At the r²SCAN level, tetragonal ordered MgIn0.5Al0.5 [P4/mmm] shows a mean Bader basin volume (Mg) of 7.4 Å³, a mean Bader basin volume (In) of 34.4 Å³ and a mean Bader basin volume (Al) of 33.9 Å³.